With r2SCAN + spin-orbit coupling, we obtain for electrons in SrTaSbO6 (P-31c) a peak relaxation-time-normalized power factor at 300 K of 11 ×10¹⁰ W/(m K² s), a peak relaxation-time-normalized power factor at 600 K of 20 ×10¹⁰ W/(m K² s) and a peak relaxation-time-normalized power factor at 900 K of 27 ×10¹⁰ W/(m K² s). Calculations on Ag3ZnCl6 (Cmc21) with DFT-r2SCAN yield a mean atoms-in-molecules (AIM) basin volume for Ag of 19.5 Å³, a mean atoms-in-molecules (AIM) basin volume for Zn of 12.8 Å³ and a mean atoms-in-molecules (AIM) basin volume for Cl of 27.1 Å³. Calculations on cubic strontium manganese trioxide with DFT-r2SCAN yield a maximum local magnetic moment of 2.39 μ_B, a volume magnetization μ_0M of 0.00 T and a ferromagnetic stabilization energy relative to the lowest competing magnetic order of -107 meV per magnetic atom. Experiment gives SrMnO3 (Pm-3m) an ordered moment of 2.6 μB (cubic, for Mn, 77 K). Calculations on mobile holes (h⁺) in gallium(II) oxide (P41212) with HSE06 + spin-orbit coupling (remark: The holes are so heavy that they may hop rather than move in bands, which the calculation assumes) yield a S (600 K, doping 1e+18 cm⁻³) of 858 μV/K, a S (600 K, doping 1e+19 cm⁻³) of 660 μV/K, a S (600 K, doping 1e+20 cm⁻³) of 461 μV/K and a S (600 K, doping 1e+21 cm⁻³) of 259 μV/K. With r2SCAN+rVV10 with HSE06 band edges, we obtain for interstitial Bi in BiInSe3 (R3m) (remark: further charges may be stable) a trap level E_t − E_v (+1/-1) of 1.18 eV and a trap depth E_c − E_t (+1/-1) of 0.04 eV. Calculations on In4Se5S (C2/m) with r2SCAN+rVV10 yield an In 5s projected DOS at the Fermi level (states/eV per In atom) of 0.00, an In 5p projected DOS at the Fermi level (states/eV per In atom) of 0.00, a Se 4p projected DOS at the Fermi level (states/eV per Se atom) of 0.016 and a S 3p projected DOS at the Fermi level (states/eV per S atom) of 0.001. Calculations on Sr2CeThAs4 (P2/m) with r2SCAN+rVV10 yield a calculated spin-orbit-corrected direct band-gap energy of 0.58 eV. Calculations on Cr3Al (Pm-3n) with DFT-r2SCAN yield a Cr 3d projected DOS at the Fermi level (states/eV per Cr atom) of 0.32 and an Al 3p projected DOS at the Fermi level (states/eV per Al atom) of 0.20. With DFT-r2SCAN, we obtain for ZrSi on Si(110) an interface energy per unit area of 1.37 J m⁻². With r2SCAN+rVV10, we obtain for BaAl2Te4 (P4/nbm) a Ba phonon band center of 74 cm-1, an Al phonon band center of 279 cm-1 and a Te phonon band center of 97 cm-1. With r2SCAN + spin-orbit coupling, we obtain for Ta2NiSe7 (C2/m) (remark: The undoped crystal's own electrons and holes change the coefficient by 10 μV/K or more up to 10²⁰ per cm³ at 300 K, up to 10²¹ at 600 K and up to 10²¹ at 900 K, and the second set's often at heavier doping and lower temperature too. Those values, of which some even have their sign reversed, hang on the overlap, and on giving electrons and holes the same relaxation time. r2SCAN can close a real gap. HSE06 gives these bands no gap) a smallest principal value of intrinsic σ/τ at 300 K of 7.4 ×10¹⁸ per Ω m s, a smallest principal value of intrinsic σ/τ at 600 K of 6.6 ×10¹⁸ per Ω m s and a smallest principal value of intrinsic σ/τ at 900 K of 6.2 ×10¹⁸ per Ω m s. With DFT-r2SCAN, we obtain for NbWNi14 (P4/mmm) a μ_Nb of -0.07 μ_B and a μ_W of -0.06 μ_B.